Calculated properties

crystal; space group; system; functional; remark; E_surf [J/m²]
Ba6Zn6ZrS14; I4/mcm; (301) surface; r2SCAN; -; 0.61
tetragonal Ti3Ru; P4/mmm, No. 123; (110) surface plane, 6.4-Å-thick slab; r2SCAN; -; 2.11
tetragonal LiPd4Cd8; I4/mmm, No. 139; (100) surface plane; r2SCAN; -; 0.85
tetragonal BaAgCuSiSe4; I-4, No. 82; (001) surface plane; r2SCAN+rVV10; -; 0.45
tetragonal KNi2S2; I4/mmm, No. 139; (101) surface plane; r2SCAN; -; 0.45
tetragonal PtZn3; I4/mmm, No. 139; (100) surface plane, 9.5-Å-thick slab; PBEsol; -; 1.41
spinel zinc aluminum selenide; -; (310) surface plane; r2SCAN; -; 0.52
tetragonal Tl6SCl4; P4/mnc, No. 128; (001) surface plane, terminated by half a plane of Cl over Tl; r2SCAN+rVV10; -; 0.41
monoclinic MgHg2Te3; Cc, No. 9; (22-1) surface plane; r2SCAN+rVV10; -; 0.37
zinc-blende GeSi; F-43m; (211) surface; r2SCAN+rVV10; -; 1.54
orthorhombic HgCdTe2; Pbam, No. 55; (100) surface plane; r2SCAN; -; 0.10
monoclinic ZrMoO5; C2/c, No. 15; (100) surface plane, terminated by O over O and ZrMoO; r2SCAN; -; 0.50
SrNi2(PO4)2; P-1; (-111) surface; r2SCAN+U; -; 0.70
rhombohedral InAlAsSb; R3m, No. 160; (11-20) surface plane, 10.8-Å-thick slab; HISS; doubtful: it includes the strain energy of another functional's geometry; 0.55
orthorhombic ZnV3O8; Iba2, No. 45; (010) surface plane, terminated by half a plane of O over half a plane of O and O; r2SCAN+U; -; 0.87
La4CoSnBi; Cmcm; (010) surface, ending in La over La and SnBi; r2SCAN; -; 0.52
tetragonal TbYAs2; P4/mmm, No. 123; (001) surface plane; r2SCAN+rVV10; -; 0.91
tetragonal BaAg2GeS4; I-42m, No. 121; (211) surface plane; r2SCAN+rVV10; -; 0.62
hexagonal FrHgSb; P63/mmc, No. 194; (10-11) surface plane; r2SCAN+rVV10; -; 0.50
trigonal PdCuSn2; P-3m1, No. 164; (11-20) surface plane, 4.1-Å-thick slab; r2SCAN; -; 0.92
Tl4Sb4TeS7; P1; (001) surface; r2SCAN+rVV10; -; 0.34
trigonal Mg4CdTe5; P3m1, No. 156; (11-20) surface plane, terminated by Mg4CdTe5 over Mg4CdTe5; r2SCAN+rVV10; -; 0.42
monoclinic Ba2PdPH; P21/m, No. 11; (010) surface plane, 6.6-Å-thick slab; PBEsol; -; 0.61
rhombohedral Pd6Te; R-3m, No. 166; (10-11) surface plane, terminated by half a plane of Te over Pd; r2SCAN; -; 1.29